Calculated properties

According to r2SCAN meta-GGA, tetragonal MgMn2O4 has a net magnetic moment per formula unit of 0.00 μB.